Computed values

C₂Cl₄N₃P in #63, at 2 GPa; r2SCAN+rVV10; directional harmonic mean hole mass ⟨1/mh*⟩⁻¹: 1.498 mₑ
barium gold silicide (Ba₂AuSi) in #160; AM05; E_form: -0.53 eV atom⁻¹
(CH₃NH₃)₂NaRuCl₆ in #12; HSE06; computed E_gap: 2.11 eV
calcium gallium aluminum germanide (Ca₃GaAlGe₂) in #44; r2SCAN; bulk modulus: 52 GPa